First-principles data

r2SCAN + SOC predicts that holes in Ag3O (space group P-31m, no. 162) (remark: The undoped crystal's own electrons and holes change the coefficient by 10 μV/K or more up to 10²¹ per cm³ at 300 K, up to 10²¹ at 600 K and up to 10²¹ at 900 K, and the second set's often at heavier doping and lower temperature too. Those values, of which some even have their sign reversed, hang on the overlap, and on giving electrons and holes the same relaxation time. r2SCAN can close a real gap. HSE06 gives these bands no gap) has a Seebeck coefficient α for a doping density of 1e+18/cm³ at 900 K of -19 uV/K, a Seebeck coefficient α for a doping density of 1e+19/cm³ at 900 K of -18 uV/K, a Seebeck coefficient α for a doping density of 1e+20/cm³ at 900 K of -16 uV/K and a Seebeck coefficient α for a doping density of 1e+21/cm³ at 900 K of 6 uV/K.
HSE06 + SOC gives holes in BiIn2Te4 (space group P4/nnc, no. 126) a Seebeck coefficient α for a doping density of 1e+18/cm³ at 900 K of 616 uV/K, a Seebeck coefficient α for a doping density of 1e+19/cm³ at 900 K of 441 uV/K, a Seebeck coefficient α for a doping density of 1e+20/cm³ at 900 K of 247 uV/K and a Seebeck coefficient α for a doping density of 1e+21/cm³ at 900 K of 82 uV/K.